ordered Sn0.4Si0.6 in Imm2 by hybrid DFT (HSE06) → cell volume (20 atoms) 509.2 Å³